Simulation summary

r2SCAN run on tetragonal Al4CoSc2Ge2 (space group I4/mmm, #139), (001)-oriented surface, Sc-terminated, with Ge beneath finished: surface energy = 1.0 J/m²
SevenNet-0 (machine-learned potential) run on tetragonal GaAlSe5 (space group I-4, #82) finished: bulk modulus = 18 GPa
r2SCAN+rVV10 run on monoclinic Ba6Sb2PI3 (space group C2/m, #12) finished: computed band gap = 1.2 eV
r2SCAN run on tetragonal Pd4HfMg3 (space group P4/mmm, #123), (110)-oriented surface, 9.2 Å thick layer finished: density of states within about 0.2 eV of the Fermi level = 0.467 states/eV per atom
HSE06 run on orthorhombic In2Hf (space group Cmmm, #65), (010)-oriented surface, 13.5 Å thick layer (remark: doubtful: it includes the strain energy of another functional's geometry) finished: surface energy = 1.2 J/m²
isotropic Eliashberg theory in r2SCAN run on orthorhombic CuTiSi (space group Pnma, #62) finished: superconducting temperature by isotropic Eliashberg theory = 0.0 K
r2SCAN+rVV10 run on tetragonal ordered HgGe0.5Si0.5As2 (space group I-4, #82) finished: rms displacement along one axis at 298 K (Hg) = 0.164 Å, rms displacement along one axis at 298 K (Ge) = 0.099 Å, rms displacement along one axis at 298 K (Si) = 0.097 Å, rms displacement along one axis at 298 K (As) = 0.112 Å
r2SCAN run on hexagonal AlW3Hf2 (space group P63/mmc, #194) finished: shear modulus = 75 GPa, Young's modulus = 199 GPa
r2SCAN+rVV10 run on tetragonal Y4Sr2Sb3N2 (space group I4/mmm, #139) finished: nearest neighbours (Y–N) = 2.38 Å, nearest neighbours (Sr–N) = 2.61 Å, nearest neighbours (Y–Sb) = 3.16 Å
r2SCAN+U+rVV10 shifted to the HSE06 gap run on monoclinic MnNaKBr4 (space group P21/m, #11) finished: refractive index at 589 nm (along b) = 1.75, refractive index at 589 nm (at 7° from c) = 1.76, refractive index at 589 nm (nearly perpendicular to the bc plane) = 1.77
RPBE run on rhombohedral Ag5IO6 (space group R-3c, #167) finished: energy of formation = 0.0 eV per atom
r2SCAN run on Hf2CN (space group Pmma) finished: electron-phonon coupling constant λ = 0.994, electrons' mean free path at 300 K = 3.641 nm
r2SCAN run on Cs2IrTe3O12 (space group C2/m) (remark: without LO-TO splitting) finished: top optical phonon = 765 cm⁻¹
r2SCAN run on monoclinic SnZn3F8 (space group Cm, #8) finished: electron density of states mass = 1.3 m_e, effective density of conduction states at 300 K = 3.9e+19 per cm³, distance to the next conduction band = 1.09 eV, hole mass = 2.8 m_e, hole density of states mass = 5.7 m_e, effective density of valence states at 300 K = 3.4e+20 per cm³
rMS-RPBEl run on tetragonal Pb4Au3Ba2As (space group P-4m2, #115) finished: volume = 29 Å³ per atom
r2SCAN run on tetragonal Ga2Ru3Fe (space group P4/mmm, #123) finished: log moment slope with log volume = 1.14, hydrostatic bulk modulus = 229 GPa